DFT results

compound; space group; method; remark; result
trigonal Cu₂InGaO₄; P3̄m1; PBE; -; "conventional cell volume 102.9 Å³; number of formula units Z 1"
orthorhombic PSbO₄; Cmmm; PBEsol; -; unit-cell volume (12 atoms) 129.8 Å³
wurtzite GaSb; -; MACE-MPA-0 (machine-learned potential); -; "volume of the conventional unit cell (Z = 2) 118.9 Å³; volume per atom 29.72 Å³"
monoclinic NiAu₂Sn₄; C2/m; PBEsol; -; "cell volume V (14 atoms) 299.5 Å³; volume per atom 21.39 Å³"
Au4HfS4; I-42m; PBE; -; "unit cell volume 419.0 Å³; number of formula units Z 2"
hexagonal Ca₂Mn₂CuAs₃; P6₃/mmc; r²SCAN; -; "conventional cell volume (Z = 2) 333.8 Å³; volume per atom 20.86 Å³"
monoclinic KLiSnS₂; C2/m; PET-OMAD-S (machine-learned potential); -; "unit cell volume 519.0 Å³; number of atoms in the cell 20"
trigonal HfTi₂Se₆; P3̄1c; r²SCAN+D3(BJ); -; volume of the conventional unit cell (Z = 2) 412.7 Å³
rhombohedral CuNi₇S₁₆; R3̄; r²SCAN; -; "conventional cell volume (hexagonal axes) 1108 Å³; number of atoms in the cell 72; volume per atom 15.39 Å³"
cubic Li₂CaGe; Fm3̄m; r²SCAN+D3(BJ)-ATM; -; unit cell volume (16 atoms) 279.3 Å³
tetragonal ScSn₂; I4₁/amd; r²SCAN; -; unit cell volume (24 atoms) 564.5 Å³
tetragonal Zr₄TaC₅; I4/mmm; MACE-MPA-0 (machine-learned potential); -; volume of the conventional unit cell (Z = 2) 254.6 Å³
tetragonal NbCuGa₂; P4/mmm; PBE; -; "conventional cell volume (Z = 1) 60.24 Å³; volume per atom 15.06 Å³"
tetragonal Pb₂AuCuS₂F₂; P4̄m2; LAK; -; "cell volume V 151.2 Å³; number of atoms in the cell 8; volume per atom 18.90 Å³"
MnCo4Fe4; I4/mmm; PBEsol; doubtful; volume of the conventional unit cell (Z = 2) 182.6 Å³
triclinic TaWS₄; P1; r²SCAN+D3(BJ); -; "unit cell volume 111.3 Å³; number of atoms in the cell 6"
hexagonal YPdTl; P6̄2m; r²SCAN; -; "cell volume 200.1 Å³; number of atoms in the cell 9"
orthorhombic Ba₅In₄Te₄S₇; Imm2; HSE06; -; "cell volume (40 atoms) 1288 Å³; volume per atom 32.19 Å³"
monoclinic Ag₂ZnIn₂S₅; Cm; r²SCAN+rVV10; -; "cell volume 462.6 Å³; number of formula units Z 2"
orthorhombic Os₂O₃Cl₂; Pmmm; r²SCAN; -; volume of the conventional unit cell (Z = 1) 146.9 Å³
CaPtAl; Pnma; PBE; -; "unit cell volume 243.2 Å³; number of formula units Z 4"
rhombohedral Mg₄Rh₃Ir; R3̄m; LDA; -; unit-cell volume (hexagonal axes, 24 atoms) 343.9 Å³
rhombohedral Bi₂S₂Se; R3̄m; rVV10; -; "volume of the unit cell (hexagonal axes) 418.4 Å³; number of formula units Z 3"
La2Pt; Pnma; r²SCAN; -; unit-cell volume (12 atoms) 347.3 Å³